First-principles data

GeSc2Te4 [C2/m, #12], holes
functional: r²SCAN + spin-orbit coupling
remark: The undoped crystal's own electrons and holes change the coefficient by 10 μV/K or more up to 10¹⁹ per cm³ at 600 K and up to 10²⁰ at 900 K, and the second set's often at heavier doping and lower temperature too. Those values, of which some even have their sign reversed, hang on the gap, and on giving electrons and holes the same relaxation time. r2SCAN usually makes a gap too narrow. HSE06 gives these bands a gap of 0.66 eV
300 K Seebeck coefficient when doped to 1e+18 carriers per cubic centimeter: 467 μV K⁻¹
300 K Seebeck coefficient when doped to 1e+19 carriers per cubic centimeter: 276 μV K⁻¹
300 K Seebeck coefficient when doped to 1e+20 carriers per cubic centimeter: 115 μV K⁻¹
300 K Seebeck coefficient when doped to 1e+21 carriers per cubic centimeter: 43 μV K⁻¹

CsAuGa2 intermetallic [Cmcm, #63]
functional: r2SCAN
plasma frequency: 3.39 eV
root-mean-square Fermi velocity: 5.01 ×10⁵ m/s
λ × ρ_0: 24.8 ×10⁻¹⁶ Ω m²
lowest free-carrier plasma energy: 1.28 eV
largest principal plasma frequency: 4.07 eV
ρλ product along the best axis: 17.2 ×10⁻¹⁶ Ω m²

film of orthorhombic LaRh (111) on orthorhombic BaAg2 (011)
functional: r²SCAN+rVV10
work of separation: 1.30 J m⁻²
smallest cross-interface atomic separation: 2.78 angstrom
contact potential: 1.08 eV

epsilon-Bi2O3 [Pccn], holes
functional: HSE06 + spin-orbit coupling
maximum S²σ/τ at room temperature for abs(S) ≥ 100 μV/K: 4.6 ×10¹⁰ W/(m K² s)

K2BaPu3O12 [P-1]
functional: HSE06
calculated electronic band gap: 2.75 eV

barium tin niobium oxide Ba6SnNb4O18 [R-3m, #166]
functional: r2SCAN
average second-order on-site IFC of Ba atoms: 108 N/m
average second-order on-site IFC of Sn atoms: 389 N/m
average second-order on-site IFC of Nb atoms: 516 N/m
average second-order on-site IFC of O atoms: 182 N/m

Sr2Mn2SnGe [Imma]
functional: PET-OMat-S (machine-learned potential)
remark: not the ground state
shear modulus (VRH average): 21.30 GPa
Hill-averaged Young's modulus: 52.66 GPa
highest Gamma-point phonon wavenumber of the calculated cell: 184.1 cm^-1
Poisson's ratio (Voigt–Reuss–Hill average): 0.236
polycrystalline longitudinal sound velocity: 3.538 km/s
polycrystalline shear wave velocity: 2.079 km/s

CoPtBe2 intermetallic [Fm-3m, #225]
functional: r2SCAN
bulk modulus K: 187 GPa

C10H14O4Pt [P-1, #2]
functional: r²SCAN+rVV10
remark: doubtful
effective mass of electrons: 2.56 m_e

Y3MgZn4 intermetallic [R-3m, #166], (10-11) slab, top layer Zn, then Mg
functional: r2SCAN
vacuum work function: 3.96 eV

Ag2CoI4 [I-42m]
functional: r²SCAN+U+rVV10
Co-site μ_spin magnitude (incl. SOC): 2.58 μ_B

film of cubic ErAuSn (100) on cubic PbS (100)
functional: r²SCAN+rVV10
work of separation: 0.786 J m⁻²
smallest cross-interface atomic separation: 2.61 angstrom
interface dipole: 0.483 eV

CrTi2MoN4 [P3m1], (11-20) surface, 4.2 Å film
functional: HSE06
calculated electronic band gap: 0.00 eV

PdPtAl [P63/mmc]
functional: r2SCAN
DOS(E_F): 0.22 per eV per atom

Cu3La4O4S4 [I-42m, #121]
functional: r2SCAN
electric field gradient V_zz at La: 7.12 ×10²¹ V/m²
electric field gradient asymmetry η at the lanthanum nucleus: 0.20
magnitude of e²qQ/h at the La site: 35.5 MHz
highest La NQR frequency: 7.57 MHz
electric field gradient V_zz at S: -5.08 ×10²¹ V/m²
electric field gradient asymmetry η at the sulfur nucleus: 0.58

SSeZn2 [P-4m2, #115]
functional: the study of doping limits (r²SCAN+rVV10, against HSE06's band edges)
n-type doping limit below the CBM: 0.05 eV
p-type doping limit above the VBM: -0.45 eV

cadmium zinc selenide CdZnSe2 [Pna2_1, #33]
functional: PET-MAD-S 1.6 (machine-learned potential)
atomic volume: 25.6 Å3/atom

K5I4Cl [Immm]
functional: r²SCAN shifted to the HSE06 gap + spin-orbit coupling
RI at 589 nm (along a): 1.73
real part of the refractive index for E ∥ b at 589 nm: 1.73
n (E ∥ c, λ = 589 nm): 1.74

niobium iron antimonide Nb4Fe5Sb4 [P-43m, #215], j: 0.2, double counting: fixed, bands: r2scan, kelvin: 600
functional: r²SCAN+DMFT at 600 K with J = 0.2 eV and a fixed double counting, paramagnetic, with an assumed rate for phonons
remark: with mostly assumed scattering, and sensitive to the k-mesh
DMFT resistivity in the paramagnetic state at 600 K: 1098 micro-ohm cm

hexagonal niobium disilicide
functional: r2SCAN
ρ(300 K): 31.0 micro-ohm cm
expt.: resistivity 50.4 μΩ cm (hexagonal)

K2ZnPu3O12 [P-1]
functional: r2SCAN
N_V (300 K): 8.4e+20 cm⁻³
separation of the two highest valence bands in the VBM spin channel: 0.60 eV
depth of the opposite-spin valence-band top below the VBM: 0.69 eV

MgTaOs2 intermetallic [Fm-3m, #225]
functional: r2SCAN
shear modulus G: 109 GPa
modulus of elasticity: 284 GPa

La2MgIr3Ge4 [P-4m2]
functional: r2SCAN
resistivity–mean free path product along the worst axis: 43.5 ×10⁻¹⁶ Ω m²

RhZn2 intermetallic [Cmcm, #63]
functional: r2SCAN
electric field gradient V_zz at Rh: -3.80 ×10²¹ V/m²
electric field gradient asymmetry η at the rhodium nucleus: 0.71